We ran HSE06 with spin-orbit coupling on Li3Ti4PdPt3In3Sn [Cm, no. 8] and found that its minimum direct gap minus fundamental gap from HSE06 with spin-orbit coupling is 0.10 eV and its HSE06 energy gap without minus with spin-orbit interaction is 0.02 eV.